Computed values

Crystal & Symmetry & Functional & Result \\
\hline
SrAuScSe3 & P21/m & r2SCAN & elastic stiffness constant C$_{44}$ 26.1 GPa; elastic stiffness constant C$_{55}$ 17.9 GPa; elastic stiffness constant C$_{66}$ 40.7 GPa; elastic stiffness constant C$_{15}$ -6.7 GPa; elastic stiffness constant C$_{25}$ 3.2 GPa; elastic stiffness constant C$_{35}$ 6.2 GPa \\
Ca$_{8}$AgIn$_{2}$ & No. 12 & r2SCAN & elastic stiffness constant C$_{46}$ 3.2 GPa \\